Computed values

OsTe2 (Pnnm) was studied in r2SCAN, where its bulk over shear modulus equals 1.52, its longitudinal sound speed equals 4.79 km/s, its transverse sound speed equals 2.84 km/s, its mean sound speed equals 3.14 km/s, its Debye temperature equals 328 K and its minimum lattice thermal conductivity equals 0.72 W/(m K).
Within PET-MAD-S 1.6 (machine-learned potential), chalcopyrite silver indium ditelluride (+2.25% uniaxial strain along [110]) is found to have an energy relative to the unstrained cell of 2.123 meV/atom and a uniaxial stress, positive in tension of 0.888 GPa.
Within HSE06, AgZn2GaS4 (Aem2) is found to have a volume of 20.8 Å³/atom.
Within r²SCAN+rVV10 with HSE06 band edges, I41/a CaWO4(001) on I-42m Cu2ZnGeS4(001) is found to have a valence offset (film less substrate) of -3.67 eV and a conduction offset (film less substrate) of 0.253 eV.
AgBiIn4Se8 (R3m, No. 160) was studied in r²SCAN+rVV10, where its mean Bader basin volume (Ag) equals 24.3 Å³, its mean Bader basin volume (Bi) equals 23.0 Å³, its mean Bader basin volume (In) equals 18.4 Å³ and its mean Bader basin volume (Se) equals 32.3 Å³.
NaAlTe2 (P-3m1) was studied in PBEsol+D3(BJ), where its energy of formation equals -0.66 eV/atom.
Within r2SCAN, NiC2N2SeS (Cm, No. 8) (-1.5% uniaxial strain along [010]) is found to have a net moment of 0.29 μB/atom.
Sc2TiGe (Cmcm, No. 63) was studied in r2SCAN, where its volume equals 19.4 Å³/atom.
BeGeS2Cl2 (I4_1/a, No. 88) (temperature: 300) was studied in Boltzmann equation in r²SCAN, where its mean lattice thermal conductivity in r2SCAN at 300 K equals 0.99 W/(m K), its lattice thermal conductivity in its worst direction at 300 K by the Boltzmann equation in r2SCAN equals 0.84 W/(m K), its ratio of the best direction's lattice thermal conductivity to the worst's at 300 K by the Boltzmann equation in r2SCAN equals 1.26, its mean width of the phonons, as a share of their frequency, at 300 K by the Boltzmann equation in r2SCAN equals 2.50 % and its share of the lattice thermal conductivity that is tunnelling between modes at 300 K by the Boltzmann equation in r2SCAN equals 26.00 %.
Th4AuAs3 (Pm-3m, No. 221) was studied in r²SCAN+rVV10, where its energy of formation equals -1.34 eV/atom.
WRhNi2 (I4/mmm) (-1.5% biaxial strain in the (100) plane, other dimensions held) was studied in PBEsol, where its computed band gap equals 0.00 eV.
PbB2Se4 (I422, No. 97) was studied in r2SCAN, where its density equals 5.78 g/cm³, its energy above competing phases equals 38 meV/atom and its cohesive energy equals 3.92 eV/atom.
A copper-site vacancy in La3Cu3Sb4 (I-43d, No. 220) was studied in HSE06, where its transition level above valence band (0/-1) equals 0.02 eV and its transition level below conduction band (0/-1) equals 0.51 eV.
Within r2SCAN, TiNbVAl (F-43m, No. 216) is found to have a unscreened plasma energy of free electrons of 3.21 eV, a lowest plasmon of 18.04 eV, a sunlight absorbed by an opaque piece of 44 %, a daylight through a 10 nm film of 16 % and a mean interband ε2 from 800 to 2500 nm of 25.
Within r²SCAN with HSE06 band edges, aluminum substituting for silicon in BaY2Si2O7F2 (P-1, No. 2) (site 2i at 0.27 0.93 0.22) (remark: further charges may be stable) is found to have a unpaired electrons (charge 0) of 1 and a unpaired electrons (charge -1) of 0.00.
Within r2SCAN, thallium iodate (TlIO3) (R3m, No. 160) is found to have an electron mass (in the ab plane) of 0.52 m_e and an electron mass (along c) of 0.57 m_e.
Within r2SCAN, Ag4Zn5Al2 (P2/m, No. 10) is found to have a resistivity times mean free path along worst axis of 14.3 ×10⁻¹⁶ Ω m².
Within HSE12s, CoPt2Ni3 (10-10) (P-3m1, No. 164) (4.6 Å film) is found to have a work function of 4.75 eV.
Within HSE06, HfMoO4 (C2/m, No. 12) is found to have a sizes of the largest moments within atomic spheres (Mo) of 1.13 μB.
Within N12, ordered Ti0.5Zr0.5NbSi (I4mm, No. 107) is found to have an energy of formation of -0.84 eV/atom.
The aluminum-arsenic pair (Al(C)–As(C)) in diamond (carbon) was studied in HSE06 (remark: shallow levels aren't counted), where its highest stable charge equals 2 e and its lowest stable charge equals 0 e.
a-Si0.84B0.16O1.92 was studied in r²SCAN+rVV10 (remark: a learned potential made the glass), where its electronic dielectric constant equals 2.11 and its static dielectric constant equals 3.68.
LaI2Cl (Cmcm, No. 63) was studied in r²SCAN+rVV10, where its nearest neighbours (La–Cl) equals 2.80 Å and its nearest neighbours (La–I) equals 3.31 Å.
CaZr(AsO4)2 (C2/m, No. 12) was studied in r2SCAN, where its energy above hull equals 36 meV/atom, its cohesive energy equals 5.37 eV/atom and its density equals 4.00 g/cm³.
Within r2SCAN, Ti4GeAs7 (Pm, No. 6) is found to have an elastic constant (C11) of 223 GPa, an elastic constant (C12) of 65.6 GPa, an elastic constant (C13) of 66.0 GPa, an elastic constant (C22) of 225 GPa, an elastic constant (C23) of 61.2 GPa and an elastic constant (C33) of 229 GPa.
Within r2SCAN, Y2HgS4 (Fd-3m, No. 227) is found to have a net moment of 0.00 μB/atom.
Positive charge carriers (holes) in GaAl2N3 (Cm, No. 8) was studied in HSE06+SOC, where its highest power factor over relaxation time (300 K) equals 16 ×10¹⁰ W/(m K² s), its highest power factor over relaxation time (600 K) equals 40 ×10¹⁰ W/(m K² s) and its highest power factor over relaxation time (900 K) equals 58 ×10¹⁰ W/(m K² s).
La2Rh4GaSi3 (P-4m2) was studied in r2SCAN, where its energy of formation equals -1.05 eV/atom.
Positive charge carriers (holes) in Sc3RhC4 (C2/m, No. 12) was studied in r²SCAN+SOC (remark: The undoped crystal's own electrons and holes change the coefficient by 10 μV/K or more up to 10²¹ per cm³ at 300 K, up to 10²¹ at 600 K and up to 10²¹ at 900 K, and the second set's often at heavier doping and lower temperature too. Those values hang on the overlap, and on giving electrons and holes the same relaxation time. r2SCAN can close a real gap), where its Seebeck coefficient at 300 K (doping 1e+18 per cm³) equals 17 μV/K, its Seebeck coefficient at 300 K (doping 1e+19 per cm³) equals 17 μV/K, its Seebeck coefficient at 300 K (doping 1e+20 per cm³) equals 19 μV/K and its Seebeck coefficient at 300 K (doping 1e+21 per cm³) equals 27 μV/K.
LaZnGeH (P3m1) was studied in r²SCAN+rVV10, where its bulk modulus equals 82 GPa.
Within EAM (force field), Ti2Pd2Ag (P4/mbm) is found to have a lowest optical phonon at the zone centre (negative if imaginary) of -67.96 cm⁻¹.
EuRh3B (Pm-3m, No. 221) was studied in r²SCAN+U, where its Curie temperature equals 162 K, its mean field temperature equals 183 K, its Curie Weiss temperature equals 183 K and its magnon bandwidth equals 18 meV.